Compound; Symmetry; Functional; Result
MgTiPd₂; Fm-3m; DFT (r2SCAN); atomic volume 15.6 Å3/atom
VRh₇; Fm-3m; PET-OMat-S (machine-learned potential); lowest zone-center optical phonon frequency (negative if imaginary) 87.38 1/cm